Task: estimate the GGA-PBEsol result for Li3 P1 S1 Se3 in Cm.
Answer: unit cell volume 344.7 Å³ and number of atoms in the cell 16

Task: estimate the TM result for Mg3 Nb2 in R3̄m.
Answer: unit cell volume (hexagonal axes) 291.7 Å³ and number of atoms in the cell 15

Q: What does vdW-DF-cx give for SnSTe in P3m1?
A: The unit cell volume (6 atoms) is 161.7 Å³.

Q: What does BLYP give for Ba2 La4 O7 S1 in R3m?
A: The unit cell volume (hexagonal axes) is 952.6 Å³, the number of atoms in the cell is 42 and the volume per atom is 22.68 Å³.

Task: estimate the GGA-PBEsol result for Al1 Ga4 In1 N6 in R3.
Answer: unit cell volume (hexagonal axes, 36 atoms) 425.5 Å³

Q: What does MACE-MPA-0 (machine-learned potential) give for Co5 Ni1 Ti6 in Immm?
A: The unit cell volume (24 atoms) is 320.3 Å³.

Q: What does MACE-MPA-0 (machine-learned potential) give for Fe2Rh8Zn2Sn3Pb in I4/mmm?
A: The unit cell volume is 497.0 Å³ and the number of formula units Z is 2.

Q: What does r²SCAN give for Al1 N5 O3 Ra1 Si4 in Cmc2₁?
A: The unit cell volume is 730.8 Å³ and the number of formula units Z is 4.

Q: What does r²SCAN give for Mg1 Sr7 in Fm3̄m?
A: The unit cell volume (32 atoms) is 1664 Å³.

Q: What does r2SCAN+D4 give for Hg2 Ra1 Te3 in Cmcm?
A: The unit cell volume is 832.6 Å³, the number of formula units Z is 4 and the volume per atom is 34.69 Å³.

Task: estimate the r²SCAN result for CsCd(CO3)2 in C2/c.
Answer: unit cell volume (Z = 4) 613.2 Å³ and volume per atom 15.33 Å³

Q: What does r2SCAN+U give for Cr1 Li2 Mn3 O8 in C2/m?
A: The unit cell volume (Z = 2) is 278.9 Å³ and the volume per atom is 9.960 Å³.

Task: estimate the r²SCAN result for Au8 Bi3 In4 Sb1 in Fmm2.
Answer: unit cell volume (Z = 4) 1533 Å³

Task: estimate the GGA-PBEsol result for Rh8In in I4/mmm.
Answer: unit cell volume 254.5 Å³ and number of atoms in the cell 18

Q: What does r²SCAN give for WOsC in P63mc?
A: The unit cell volume is 70.56 Å³ and the number of formula units Z is 2.

Q: What does r²SCAN give for Os2 Re2 Ru1 in P6₃/mmc?
A: The unit cell volume (Z = 2) is 141.7 Å³.

Q: What does r2SCAN+rVV10 give for InNbF8 in Pbcn?
A: The unit cell volume (Z = 4) is 555.2 Å³ and the volume per atom is 13.88 Å³.

Task: estimate the r²SCAN result for In1 N4 Zr6 in Cmcm.
Answer: unit cell volume (Z = 4) 655.6 Å³ and volume per atom 14.90 Å³

Task: estimate the r²SCAN result for O6 Pb3 W1 in P2₁/c.
Answer: unit cell volume (20 atoms) 307.0 Å³

Q: What does r2SCAN+U give for Cr2 Fe1 O6 Ti1 in P1?
A: The unit cell volume is 101.2 Å³ and the number of formula units Z is 1.

Task: estimate the r²SCAN result for Cu1 Ga2 Pd2 Y1 in P3̄m1.
Answer: unit cell volume (6 atoms) 102.7 Å³

Task: estimate the r²SCAN result for Al1 Cu1 Zn1 in Imm2.
Answer: unit cell volume 81.00 Å³ and number of formula units Z 2

Q: What does r²SCAN give for Bi2 Ru1 Zr6 in P6̄2m?
A: The unit cell volume (Z = 1) is 203.4 Å³.

Q: What does BLYP give for Al1 Cu6 Ga2 In3 O12 in P3̄1m?
A: The unit cell volume (Z = 1) is 319.2 Å³.